Computed values

VCs$_{3}$Cl$_{6}$ in P2$_{1}$/c, no. 14
functional: r²SCAN+U+rVV10
E$_{VBM}$ − E$_{VBM}$(opposite spin): 0.93 eV
CBM offset between the two spin channels: 1.18 eV

Rb2CeInBr6 in P21/c
functional: r²SCAN+U
E$_{VBM}$ − E$_{VBM}$(opposite spin): 0.24 eV
CBM offset between the two spin channels: 0.86 eV

CoSi$_{64}$ in R$\bar{3}$m, no. 166
functional: r2SCAN
E$_{VBM}$ − E$_{VBM}$(opposite spin): 0.16 eV
CBM offset between the two spin channels: 0.01 eV

C2H12F4N2O2V in P21
functional: r²SCAN+U+rVV10
E$_{VBM}$ − E$_{VBM}$(opposite spin): 2.43 eV
CBM offset between the two spin channels: 0.75 eV

Ce$_{2}$CsBr$_{6}$ in P$\bar{3}$1m, no. 162
functional: r²SCAN+U
E$_{VBM}$ − E$_{VBM}$(opposite spin): 4.67 eV
CBM offset between the two spin channels: 0.71 eV

CuZn3W4O16 in P2
functional: r²SCAN+U
E$_{VBM}$ − E$_{VBM}$(opposite spin): 0.19 eV
CBM offset between the two spin channels: 1.39 eV

Rb2NaMnO4 in P21/m
functional: r²SCAN+U
E$_{VBM}$ − E$_{VBM}$(opposite spin): 1.15 eV
CBM offset between the two spin channels: 0.77 eV

RuCoBaO$_{5}$ in P$\bar{1}$, no. 2
functional: r²SCAN+U
E$_{VBM}$ − E$_{VBM}$(opposite spin): 0.73 eV
CBM offset between the two spin channels: 0.29 eV